La3CaN4 in No. 221; DFT (r2SCAN); density of states at the Fermi level: 0.50 per eV per atom
SnLi2RbCsSe4 in No. 3; DFT (r2SCAN); V/N: 31 Å3/atom
MgNi3C in Pm-3m; DFT (r2SCAN); √⟨u²⟩ per Cartesian component for Mg at 298 K: 0.099 Å; √⟨u²⟩ per Cartesian component for Ni at 298 K: 0.106 Å; √⟨u²⟩ per Cartesian component for C at 298 K: 0.072 Å
BiK2LiF6 in No. 148; HISS (remark: doubtful); directional harmonic mean hole mass ⟨1/mh*⟩⁻¹: 2.932 mₑ
Zr2NS in No. 194; rSCAN (remark: doubtful: it includes the strain energy of another functional's geometry); formation energy: -1.9 eV atom⁻¹
Cr8W in No. 139; DFT (r2SCAN); modulus of elasticity in shear: 122 GPa; Young's modulus: 276 GPa; Poisson's ratio: 0.13; mass per unit volume: 8.39 g/cc; bulk modulus: 124 GPa; universal anisotropic index: 0.18
CuPdBa2N in No. 123; DFT (r2SCAN); K0: 59 GPa
GaIn4P2As3 in No. 160; DFT (PBEsol); lowest zone-center optical phonon frequency (negative if imaginary): 32.85 1/cm; orientation-averaged phonon thermal conductivity at 300 K: 18.63 W m⁻¹ K⁻¹; κph(300 K) perpendicular to the c axis: 19.49 W m⁻¹ K⁻¹; average lattice thermal conductivity of the isotopically pure crystal at 300 K: 18.71 W m⁻¹ K⁻¹
Co3CrP4O16 in No. 6; r²SCAN+U; effective mass of holes at 11° to the c-axis: 3.2 mₑ; hole effective mass at 11 degrees from the direction perpendicular to the bc plane: 4.6 mₑ; hole eff. mass (b direction): 50 mₑ
NiSr2As3 in No. 69; DFT (r2SCAN); free-carrier plasma frequency: 2.74 eV; RMS Fermi velocity: 3.84 ×10⁵ m/s; figure of merit ρ0λ: 28.3 ×10⁻¹⁶ Ω m²; minimum plasma frequency: 1.19 eV; ωp,max: 4.13 eV; ρ0λ along the best axis: 13.8 ×10⁻¹⁶ Ω m²
chalcopyrite GaAgS2 in No. 122; DFT (r2SCAN); S rms vibrational amplitude per axis at 0 K: 5.2 pm; S rms vibrational amplitude per axis at 300 K: 11.3 pm; Ga rms vibrational amplitude per axis at 0 K: 4.4 pm; Ga rms vibrational amplitude per axis at 300 K: 10.4 pm; Ag rms vibrational amplitude per axis at 0 K: 5.5 pm; Ag rms vibrational amplitude per axis at 300 K: 17.1 pm
BiAu2Ba2Sb in No. 187; r²SCAN+rVV10; CIE 1976 lightness: 76; a*: -1; CIELAB b*: 9; chroma in the CIE L*a*b* colour space: 9